{"compound": "aluminium tantalate", "space_group": "C2/m", "method": "r2SCAN + SOC", "SOC-induced valence-band spin splitting [meV]": 0.00, "spin-splitting parameter α of the valence band [eV Å]": 0.00, "SOC-induced conduction-band spin splitting [meV]": 0.00, "spin-splitting coefficient αCB [eV Å]": 0.00}
{"compound": "Cs4Mg3H10", "space_group": "Cmce", "system": "Cu dopant on a Mg site (CuMg), lattice site 4a (0 0 0), host decomposition products as atomic reservoirs", "method": "r2SCAN with HSE06 band edges", "remark": "further charges may be stable", "formation energy in the +3 charge state with the Fermi level at the valence band maximum [eV]": -1.56, "formation energy in the +2 charge state with the Fermi level at the valence band maximum [eV]": -1.02, "formation energy in the +1 charge state with the Fermi level at the valence band maximum [eV]": -0.38, "formation energy in the 0 charge state with the Fermi level at the valence band maximum [eV]": 2.24, "formation energy in the -1 charge state with the Fermi level at the valence band maximum [eV]": 4.84}
{"compound": "AgZn3InTe5", "space_group": "P1", "method": "MACE-MPA-0 (machine-learned potential)", "remark": "without LO-TO splitting", "top zone-centre optical mode [cm⁻¹]": 181}
{"compound": "Al3Sc(111) on TiSi2(111) (C54 structure)", "method": "r2SCAN+rVV10", "work of separation (WoS) [J/m²]": 1.96, "W_adh (upper limit 2 × metal surface energy) [J/m²]": 1.96, "contact angle [deg]": 72, "equilibrium interfacial distance d0 [Å]": 1.86}
{"compound": "KHClI", "space_group": "Pm", "system": "at p = 8 GPa", "method": "DFT-PBEsol", "lowest Γ-point phonon frequency excluding acoustic modes (imaginary reported as negative) [cm⁻¹]": 61.04, "⟨ε∞⟩": 3.906, "long-wavelength refractive index n∞ averaged over polarisation directions": 1.976}
{"compound": "rhombohedral perovskite BiAlO3", "measured": "piezoelectric coefficient d33 = 28 pC/N (rhombohedral, ceramic, made under high pressure)", "method": "DFT-r2SCAN", "remark": "signs depend on the cell's orientation", "d15 [pC/N]": 124, "d22 [pC/N]": 30.3, "d31 [pC/N]": 4.6, "d33 [pC/N]": 17.7}
{"compound": "La3Pt4", "space_group": "R-3", "method": "DFT-r2SCAN", "average vibrational frequency of the lanthanum atoms [cm⁻¹]": 98, "average vibrational frequency of the platinum atoms [cm⁻¹]": 68}
{"compound": "In12GaSn3", "space_group": "P4/mmm", "method": "DFT-r2SCAN", "real part of the relative permittivity at 633 nm": -44, "imaginary dielectric function ε2(633 nm)": 22}
{"compound": "HfZr3Mo8", "space_group": "R3m", "method": "DFT-r2SCAN", "total DOS at the Fermi energy calculated with SOC [per eV per atom]": 0.52}
{"compound": "MgCoBO4", "space_group": "Pnma", "method": "r2SCAN+U shifted to the HSE06 gap", "refractive index for 589 nm light polarised parallel to the a-axis": 1.91, "index of refraction along b at a wavelength of 589 nm": 2.05, "refractive index nc at 589 nm": 2.07}
{"compound": "Na3TeO3F3", "space_group": "R3", "method": "HSE12s+SOC", "calculated smallest direct gap [eV]": 4.961}
{"compound": "CaSc2Mg", "space_group": "P4mm", "method": "DFT-r2SCAN", "remark": "metallic, and in good metals electrons carry most of the heat", "B/G": 1.87, "vl [km s⁻¹]": 5.34, "shear wave velocity [km s⁻¹]": 2.98, "average sound speed v_avg [km s⁻¹]": 3.32, "Debye temperature [K]": 326, "minimum lattice thermal conductivity κ_min [W/mK]": 0.68}
{"compound": "K3PrDy2S6", "space_group": "C2/m", "method": "r2SCAN+rVV10", "remark": "4f levels left out", "convex hull distance ΔE_hull [meV per atom]": 5, "ρ [g cm⁻³]": 4.09}
{"compound": "3R-gallium(II) selenide", "system": "Cl dopant on a Se site (ClSe), 3a site (0, 0, 0.48), most favorable growth conditions for the defect", "method": "r2SCAN+rVV10 with HSE06 band edges", "formation energy ΔEf with the Fermi level at the center of the bandgap [eV]": 1.18}
{"compound": "Co(VO)2(PO4)2", "space_group": "P21/c", "method": "r2SCAN+U", "root-mean-square displacement of cobalt atoms along a at 298 K [Å]": 0.073, "rms displacement u_rms of Co along [010] at T = 298 K [Å]": 0.069, "Co c-axis RMS displacement at 298 K [Å]": 0.082, "root-mean-square displacement of vanadium atoms along a at 298 K [Å]": 0.062, "rms displacement u_rms of V along [010] at T = 298 K [Å]": 0.063, "V c-axis RMS displacement at 298 K [Å]": 0.067}
{"compound": "tetragonal KN3(112) with a cubic NdSb(100) overlayer", "method": "r2SCAN+rVV10", "shortest distance across the interface [Å]": 2.54, "interfacial dipole shift [eV]": 1.89}
{"compound": "Cs2PdBi2", "space_group": "Cmcm", "method": "r2SCAN+rVV10", "6p orbital population per Bi atom (occupied states)": 3.8, "centre of gravity of the occupied Bi 6p states with respect to the top of the valence band [eV]": -1.48}
{"compound": "CaBiInCl6", "space_group": "P-31c", "method": "r2SCAN+rVV10 shifted to the HSE06 gap", "photon energy at which the direct absorption coefficient reaches 1 μm⁻¹ [eV]": 3.76, "calculated offset of the absorption onset above the band gap [eV]": 0.06, "photon energy at which the direct absorption coefficient reaches 10 μm⁻¹ [eV]": 3.90, "direct absorption coefficient at 589 nm [per μm]": 0.00, "ideal solar conversion efficiency of a 0.5 micron thick PV cell without phonon-assisted absorption [%]": 0.4}
{"compound": "Ca2Pt2Ga", "space_group": "Immm", "system": "keeping the Ca2Pt2Sn lattice", "method": "DFT-PBEsol", "lowest Γ-point phonon frequency excluding acoustic modes (imaginary reported as negative) [cm⁻¹]": 68.52, "EPC constant λ": 0.330, "electron mean free path at 300 K [nm]": 9.052}
{"compound": "film of tetragonal WSi2(001) on cubic MnO(100)", "method": "r2SCAN+rVV10 with HSE06 band edges", "remark": "this method failed a lab check: a barrier's change between two metals on one substrate", "Schottky barrier height for electrons [eV]": -0.167, "Schottky barrier height for holes [eV]": 3.18}
{"compound": "In2SnTe", "space_group": "I-42d", "system": "start: HSE06", "method": "G0W0 from HSE06", "lowest direct HSE06+G0W0 bandgap [eV]": 0.35, "difference between the lowest direct and fundamental band gaps (E_dir − Eg) from G₀W₀ on top of HSE06 [eV]": 0.00}
{"compound": "NbCo2B", "space_group": "P2_1/c", "method": "DFT-r2SCAN", "max. atomic-sphere spin moment ms [Bohr magnetons]": 1.28, "min E(other magnetic orders) − min E(altermagnetic orders) [meV per magnetic atom]": -11}
{"compound": "half-Heusler TiPtSn", "method": "r2SCAN+rVV10", "incompressibility [GPa]": 156}
{"compound": "LaRh4B", "space_group": "P6/mmm", "method": "DFT-r2SCAN", "average Bader volume of La [Å^3]": 19.5, "average Bader volume of Rh [Å^3]": 16.8, "average Bader volume of B [Å^3]": 7.1}
{"compound": "Sn3Si2Ge", "space_group": "Imm2", "method": "DFT-r2SCAN", "direction-averaged hole mass mh (harmonic mean) [m_e]": 0.073}
{"compound": "cubic Ge(110) with a monoclinic Gd3BiO3(100) overlayer, fit 3", "method": "r2SCAN+rVV10", "work of interfacial separation [J/m²]": 1.19, "shortest distance across the interface [Å]": 2.86, "interfacial dipole shift [eV]": -1.20}
{"compound": "C4H5N3I2", "space_group": "P-1", "method": "r2SCAN+rVV10", "modulus of rigidity (G) [GPa]": 5.8, "modulus of elasticity [GPa]": 15.1, "Poisson ratio": 0.29, "ρ [g cm⁻³]": 2.99, "bulk modulus [GPa]": 10.5, "universal anisotropy index A^U": 6.7}
{"compound": "Tl2NpI2Br4", "space_group": "C2/m", "method": "r2SCAN+rVV10 shifted to the HSE06 gap", "calculated offset of the absorption onset above the band gap [eV]": 0.22, "photon energy at which the direct absorption coefficient reaches 10 μm⁻¹ [eV]": 4.09, "direct absorption coefficient at 589 nm [per μm]": 0.00, "ideal solar conversion efficiency of a 0.5 micron thick PV cell without phonon-assisted absorption [%]": 7.2}
{"compound": "ZrCo2Zn", "space_group": "P4/mmm", "method": "DFT-r2SCAN", "volume-normalised absorption cross-section of a small spherical particle in water over 400–700 nm [μm²/μm³]": 11, "volume-normalised absorption cross-section of a small spherical particle in water over 700–1350 nm [μm²/μm³]": 4.0}
{"compound": "Zr3Te2", "space_group": "I4/mmm", "system": "(001) surface, ending in Te over Zr", "method": "r2SCAN+rVV10", "work of cleavage [meV/Å^2]": 28.5, "mean tensile surface stress (τ11 + τ22)/2 [N/m]": 0.1}
{"compound": "Rh3Si4", "space_group": "Pnma", "method": "DFT-PBEsol", "ħω_p [eV]": 3.2, "rms Fermi velocity [×10⁶ m/s]": 0.66, "density of states at the Fermi level for both spins [per eV per atom]": 0.12, "electron–phonon mass-enhancement parameter λ": 0.23, "transport e-ph coupling strength (λtr)": 0.26, "energy below which phonons contribute 50% of the transport coupling constant λtr [meV]": 15}
{"compound": "KPN2", "space_group": "Fd-3m", "system": "on the lattice of RbPN2", "method": "DFT-r2SCAN", "lowest Γ-point phonon frequency excluding acoustic modes (imaginary reported as negative) [cm⁻¹]": -200.3}